wolframite indium tantalate (P2/c, No. 13) by DFT (r2SCAN) => shear elastic modulus 76.1 GPa, Young's modulus (Y) 202 GPa, ν 0.32, ρ 8.23 g/cm³, hydrostatic bulk modulus 189 GPa, universal anisotropy 0.32 [measured: bulk modulus = 179 GPa (wolframite)]
monoclinic Zr6TiIn5 (P2/m, No. 10) by DFT (r2SCAN) => shear elastic modulus 44.5 GPa, Young's modulus (Y) 116 GPa, ν 0.31, ρ 7.42 g/cm³, hydrostatic bulk modulus 100 GPa, universal anisotropy 1.4
BaErMn2O5 (P4/nmm) by r2SCAN+U => shear elastic modulus 74.0 GPa, Young's modulus (Y) 187 GPa, ν 0.27, ρ 7.05 g/cm³, hydrostatic bulk modulus 124 GPa, universal anisotropy 0.81
RbBa3NbO6 (R-3c) by DFT (r2SCAN) => shear elastic modulus 35 GPa, Young's modulus (Y) 90 GPa
Y2PtCuGa4 (Amm2) by DFT (r2SCAN) => shear elastic modulus 64.0 GPa, Young's modulus (Y) 160 GPa, ν 0.25, ρ 8.29 g/cm³, hydrostatic bulk modulus 106 GPa, universal anisotropy 0.39
tetragonal MgInCrO4 (P4_122, No. 91) by r2SCAN+U => shear elastic modulus 64.8 GPa, Young's modulus (Y) 173 GPa, ν 0.34, ρ 5.34 g/cm³, hydrostatic bulk modulus 177 GPa, universal anisotropy 1.2
tetragonal neodymium oxytelluride (I4/mmm, No. 139) by DFT (r2SCAN) => shear elastic modulus 38.6 GPa, Young's modulus (Y) 99.5 GPa, ν 0.29, ρ 6.97 g/cm³, hydrostatic bulk modulus 77.2 GPa, universal anisotropy 1.2
orthorhombic Ba2MgPd2Al (Ibam, No. 72) by r2SCAN+rVV10 => shear elastic modulus 10.5 GPa, Young's modulus (Y) 27.0 GPa, ν 0.28, ρ 5.41 g/cm³, hydrostatic bulk modulus 17.0 GPa, universal anisotropy 2.5